Formula	Symmetry	Theory	Remark	K/μ	P-wave velocity VP [km s⁻¹]	Transverse wave speed cT [km s⁻¹]	Average sound velocity [km s⁻¹]	ΘD [K]	Minimum phonon thermal conductivity [W/m·K]
orthorhombic Al3AgSc2	Fmmm, orthorhombic	r²SCAN	metallic, and in good metals electrons carry most of the heat	1.45	6.45	3.87	4.28	481	1.1
La3SnO6	R-3	r²SCAN	-	3.05	5.28	2.52	2.84	325	0.85
orthorhombic AlBa3	Cmcm, orthorhombic	r²SCAN	metallic, and in good metals electrons carry most of the heat	1.71	2.38	1.36	1.51	121	0.21
Na5InO4	Pmmn	r²SCAN	-	2.30	5.23	2.75	3.07	369	0.97
tetragonal Zn3Fe2	I4/mmm, tetragonal	r²SCAN	metallic, and in good metals electrons carry most of the heat	2.71	4.82	2.39	2.69	341	0.97
La6IrO12	R-3	r²SCAN	-	2.49	5.48	2.80	3.14	371	0.97
monoclinic CuBaN	C2/c, monoclinic	r²SCAN	-	2.56	3.91	1.98	2.22	241	0.58
trigonal Au3Pt2La4	P-3m1, trigonal	r²SCAN	metallic, and in good metals electrons carry most of the heat	3.82	2.91	1.28	1.45	148	0.36
orthorhombic Ga2NiTm	Cmcm, orthorhombic	r²SCAN	metallic, and in good metals electrons carry most of the heat	1.77	4.55	2.59	2.87	336	0.84
scheelite-type TcNaO4	-	r²SCAN	-	2.03	3.78	2.06	2.30	286	0.77
cubic GaCuIrMg	F-43m, cubic	r²SCAN	metallic, and in good metals electrons carry most of the heat	4.43	4.36	1.82	2.05	254	0.76
Ni4Pt5Zn	P4/mmm	r²SCAN	metallic, and in good metals electrons carry most of the heat	2.42	4.65	2.40	2.69	338	0.94
tetragonal Ir5VSc2B2	P4/mbm, tetragonal	r²SCAN	metallic, and in good metals electrons carry most of the heat	2.08	5.46	2.95	3.30	413	1.1
triclinic C28H28CuN14	P-1, triclinic	r2SCAN+rVV10	-	2.48	3.99	2.05	2.29	324	1.0
orthorhombic Ga6Cu6Ca	Immm, orthorhombic	r²SCAN	metallic, and in good metals electrons carry most of the heat	1.76	5.09	2.89	3.22	394	1.0
BiNi2BP2O10	P21/m	r2SCAN+U	-	1.86	6.21	3.48	3.87	522	1.5